Compound & Space group & observed & Method & Result \\
\hline
LaRhAs2 & R-3m & - & DFT (r2SCAN) & E$_{hull}$ 91 meV/atom; cohesive energy E$_c$ 4.89 eV atom⁻¹; DOS at the Fermi level 0.05 per eV per atom; bare electronic specific heat coefficient γ 0.44 mJ/(mol K²); crystal density 7.87 g/cm3 \\
PtCuAsS$_2$ & Cmc2$_1$ & PtCuAsS2 (daomanite, Ama2): density = 7.57 g/cm³ & DFT (r2SCAN) & E$_{hull}$ 0.0 meV/atom; cohesive energy E$_c$ 4.15 eV atom⁻¹; DOS at the Fermi level 0.04 per eV per atom; bare electronic specific heat coefficient γ 0.40 mJ/(mol K²); crystal density 7.55 g/cm3; formation energy with SOC -0.477 eV atom⁻¹ \\
Au$_4$CuTi & Pmmm & - & DFT (r2SCAN) & E$_{hull}$ 57 meV/atom; cohesive energy E$_c$ 3.92 eV atom⁻¹; DOS at the Fermi level 0.51 per eV per atom; bare electronic specific heat coefficient γ 7.14 mJ/(mol K²); crystal density 15.21 g/cm3; formation energy with SOC -0.228 eV atom⁻¹ \\
InPt$_6$Pd$_2$ & C2/m & - & DFT (r2SCAN) & E$_{hull}$ 46 meV/atom; cohesive energy E$_c$ 5.15 eV atom⁻¹; DOS at the Fermi level 1.16 per eV per atom; bare electronic specific heat coefficient γ 24.57 mJ/(mol K²); crystal density 17.74 g/cm3; formation energy with SOC -0.177 eV atom⁻¹ \\